Calculated properties

DFT (r2SCAN) predicts that FeCo3 (P2/m) has a states at the Fermi level per eV per atom of its element (Fe 3d) of 0.50 and a states at the Fermi level per eV per atom of its element (Co 3d) of 0.71.
r²SCAN+U predicts that MnAl2AsO8 (Cmmm) has an interband ε2 (0.5 eV) of 7.4, an interband ε2 (0.75 eV) of 4.0, an interband ε2 (1 eV) of 2.1, an interband ε2 (1.25 eV) of 0.83, an interband ε2 (1.5 eV) of 0.29 and an interband ε2 (2 eV) of 0.54.
r²SCAN+SOC predicts that conduction electrons in hexagonal tungsten carbide (P-6m2) (remark: The undoped crystal's own electrons and holes change the coefficient by 10 μV/K or more up to 10²¹ per cm³ at 300 K, up to 10²¹ at 600 K and up to 10²¹ at 900 K, and the second set's often at heavier doping and lower temperature too. Those values, of which some even have their sign reversed, hang on the overlap, and on giving electrons and holes the same relaxation time. r2SCAN can close a real gap. HSE06 gives these bands no gap) has a Seebeck coefficient at 900 K (doping 1e+18 per cm³) of 30 μV/K, a Seebeck coefficient at 900 K (doping 1e+19 per cm³) of 30 μV/K, a Seebeck coefficient at 900 K (doping 1e+20 per cm³) of 29 μV/K and a Seebeck coefficient at 900 K (doping 1e+21 per cm³) of 20 μV/K.
hybrid DFT (HSE06) predicts that BaTiGe3O9 (P-6c2) has an electronic permittivity of 3.22, a refractive index of 1.80, a birefringence of 0.053, a reflectance below the gap of 0.081 and an electronic polarisability of 20.9 Å³ per formula unit. When BaTiGe3O9 (hexagonal, benitoite-like superstructure) is measured, the refractive index is 1.886 (single crystal, at 589 nm, along c, 298 K, quenched).
r²SCAN with HSE06 band edges gives largely disordered Zr3Ir on amorphous Al2O3 with 2 O/nm² between them (remark: a learned potential made the glass; doubtful) a hole barrier of 4.943 eV.
r²SCAN+rVV10 predicts that CsGdTe4 (P4/nbm) has a Neel temperature of 2.8 K, a mean field temperature of 7.2 K, a Curie Weiss temperature of -16 K, a magnon bandwidth of 0.85 meV and a fastest magnon speed of 0.62 km/s.
r²SCAN+U predicts that FeCr(PO4)2 (P2_1/m) has a distance to the next valence band of its spin of 0.00 eV.
r²SCAN+rVV10 shifted to the HSE06 gap predicts that AmIF (P4/nmm) has a refractive index at 589 nm (across c) of 2.31 and a refractive index at 589 nm (along c) of 2.19.